Calculated properties

Crystal	Symmetry	Method	States at the Fermi level [per eV per atom]
monoclinic PtNi$_{4}$Fe	C2/m	r2SCAN meta-GGA	0.59